Calculated properties

[DFT-r2SCAN] ThTiSiO₆ (space group #8): V/N = 12.0 Å³/atom
[DD-r2SCANH] KNaB2O4 (space group Pmn21): computed energy band gap = 8.48 eV
[DFT-r2SCAN] TiFeGe (space group P-62m): theoretical density = 6.93 g/cm^3, formation energy with respect to competing phases = -29 meV per atom, atomisation energy per atom = 4.91 eV atom⁻¹, D(EF) = 0.51 per eV per atom
[DFT-r2SCAN] Zr₃Ga₂ (space group #127): largest atomic magnetic moment = 0.57 μ_B, saturation magnetization = 0.00 T, abs(P(EF)) = 0.0 %, energy by which FM order is favored over the best competing order = -34 meV per magnetic atom
[Stillinger-Weber (force field)] HgZn2S3 (space group P3m1) (remark: without LO-TO splitting): highest optical phonon frequency at Γ = 456 cm⁻¹
[DFT-r2SCAN] LaCeIr4P4 (space group P4mm): theoretical density = 11.61 g/cm^3, atomisation energy per atom = 6.14 eV atom⁻¹, D(EF) = 0.43 per eV per atom
[DFT-r2SCAN] Th2In (space group P63/mmc): V/N = 30.4 Å³/atom
[r2SCAN, harmonic] SrPd₃Ga₂ (space group #191), at: L: lowest Γ-point optical phonon frequency (r2SCAN, negative if imaginary) = 45 cm⁻¹, maximum Γ-point phonon frequency ω_max (r²SCAN, no non-analytic term correction) = 233 cm⁻¹, lowest phonon frequency at cell-doubling wave vectors from r2SCAN (negative values denote imaginary modes) = -30 cm⁻¹, r²SCAN minimum phonon frequency (negative if imaginary, otherwise set to 0) = -30 cm⁻¹, highest phonon frequency calculated with r2SCAN = 260 cm⁻¹, DFT-r2SCAN frequency ω_min of the softest mode at the high-symmetry point L (imaginary values written as negative) = -30 cm⁻¹
[DFT-r2SCAN] La2GaGe2 (space group P4/mbm): V/N = 25.5 Å³/atom
[r2SCAN+rVV10] PtWO₄ (space group #65): magnetization M = 0.00 μB per atom
[PET-OMAD-S (machine-learned potential)] chalcopyrite CdSnAs2 (space group I-42d) (remark: without LO-TO splitting): highest optical phonon frequency at Γ = 222 cm⁻¹
[DFT-r2SCAN] HfZrCN (space group #156): enthalpy of formation = -1.37 eV atom⁻¹